| compound | space group | theory | theoretical E_g [eV] |
|---|---|---|---|
| CdZnSi2As4 | I-4 | HSE | 1.69 |